Simulation summary

DFT-LDA predicts that K2LiNaS2 (space group No. 5) has a formation energy of -1.16 eV/atom.